crystal  space group  system  method  remark  result  experiment
triclinic NbMgYBaO6  P1  -  DFT-r2SCAN  -  hole mass 26° off the ab-plane normal 1.9 m_0; m*_h (10° off [1−1−1]) 5.7 m_0; m*_h (21° off [01−1]) 7.2 m_0  -
trigonal Co3RhRu2  P3m1  (11-20) facet, 3.9 Å thick film  DFT-PBEsol  -  surface energy per unit area 3.0 J/m^2  -
orthorhombic Ag8SiTe6  Pmn2_1  -  r2SCAN+SOC  -  r2SCAN-calculated gap including spin-orbit effects 0.68 eV  -
orthorhombic V2CrAlO6  Ibca  -  DFT-HSE06  -  theoretical band gap 2.7 eV  -
GaN with a Zr0.6Ta0.4O2.2 overlayer  -  -  r2SCAN with hybrid band edges  a learned potential made the glass  E_v(GaN) - E_v(Zr0.6Ta0.4O2.2) 1.081 eV  -
tetragonal NbTiHf2N  P4/mmm  -  DFT-r2SCAN  -  L* (CIELAB colour) 78; CIE 1976 a* coordinate -1; CIE 1976 b* coordinate 5; CIELAB chroma C* 5  -
amorphous Ge38Si25Te29Se8  -  -  r2SCAN with HSE06's shift  a learned potential made the glass; this method failed a lab check: Tauc gap, between like materials  theoretical Tauc bandgap E_g 0.723 eV  -
BAsO4(100) with a GaAs(110) overlayer  -  -  r2SCAN+rVV10 with HSE06 band edges  -  E_v(GaAs) - E_v(BAsO4) 6.11 eV; E_c(GaAs) - E_c(BAsO4) 0.67 eV  -
monoclinic AsTeSe3  P2_1/m  -  r2SCAN+SOC  The undoped crystal's own electrons and holes change the coefficient by 10 μV/K or more up to 10²¹ per cm³ at 300 K, up to 10²¹ at 600 K and up to 10²¹ at 900 K, and the second set's often at heavier doping and lower temperature too. Those values, of which some even have their sign reversed, hang on the overlap, and on giving electrons and holes the same relaxation time. r2SCAN can close a real gap. HSE06 gives these bands no gap  300 K conductivity-to-relaxation-time ratio (undoped) 87 ×10¹⁸ per Ω m s; 600 K conductivity-to-relaxation-time ratio (undoped) 87 ×10¹⁸ per Ω m s; 900 K conductivity-to-relaxation-time ratio (undoped) 87 ×10¹⁸ per Ω m s  -
rock-salt CaO  Fm-3m  -  HSEsol  -  elastic stiffness coefficient c33 242 GPa; elastic stiffness coefficient c44 82.3 GPa; elastic stiffness coefficient c66 82.3 GPa  C44 = 83 GPa
monoclinic RhAs4  P2_1/c  -  DFT-r2SCAN  -  zz component of the Rh electric-field-gradient tensor in its principal axis system -4.55 ×10²¹ V/m²; Rh quadrupolar asymmetry parameter η_Q 0.61  -
monoclinic C8H6CdClN3O3S  P2_1  -  DFT-HSE06  -  ε_∞ 2.86; refr. index 1.69; birefringence δ 0.200; below-bandgap Fresnel reflectance 0.066; electronic contribution to the polarizability 23.7 Å³ per formula unit  -
cubic GaCoFeTa  F-43m  -  DFT-r2SCAN  metallic, and in good metals electrons carry most of the heat  B/G 1.77; P-wave velocity V_P 5.42 km/s; sound velocity v_T (shear mode) 3.08 km/s; Debye sound velocity v_D 3.42 km/s; Debye temperature 433 K; κ_min 1.2 W m⁻¹ K⁻¹  -
Sc2AuSi  Amm2  -  DFT-r2SCAN  -  unscreened free-carrier plasma energy ħω_p 2.94 eV; minimum unscreened ħω_p over polarizations 2.03 eV; lowest plasmon frequency 13.98 eV; opaque-surface solar absorptance α_sol 46 %; visible light transmittance of a 10 nm film 26 %; width of the hyperbolic frequency range 0.00 eV  -
TiPdAuZn  F-43m  197Au Mössbauer spectrum  DFT-r2SCAN  -  nuclear quadrupole splitting of Au 0.00 mm/s  -
orthorhombic CoCrZr  Amm2  -  DFT-r2SCAN  -  distance between nearest chromium atoms 2.42 Å; distance between nearest cobalt atoms 2.44 Å; minimum Cr–Co interatomic distance 2.52 Å; minimum Zr–Co interatomic distance 2.89 Å; minimum Zr–Cr interatomic distance 2.89 Å  -